Calculated properties

| crystal | space group | functional | energy at which direct absorption first reaches 1 per micrometre [eV] | theoretical energy difference ΔE (absorption onset minus band gap) [eV] | energy at which direct absorption first reaches 10 per micrometre [eV] | direct contribution to the absorption coefficient at 589 nm [per μm] | ideal solar cell efficiency η (thickness L = 0.5 μm, direct absorption) [%] |
|---|---|---|---|---|---|---|---|
| C14H10ClNO3S | P-1 | r²SCAN+rVV10 shifted to the HSE06 gap | 4.59 | 0.98 | 4.69 | 0.00 | 0.1 |
| AcHCl2 | P2_1/m | r²SCAN shifted to the HSE06 gap | 5.63 | 0.37 | 5.71 | 0.00 | 0.0 |
| yttrium pyrogermanate (Y2Ge2O7) | P-1 | r²SCAN shifted to the HSE06 gap | 5.63 | 0.23 | 6.59 | 0.00 | 0.0 |
| AlNaGe2O6 | C2/c | r²SCAN shifted to the HSE06 gap | 5.71 | 0.21 | 6.51 | 0.00 | 0.0 |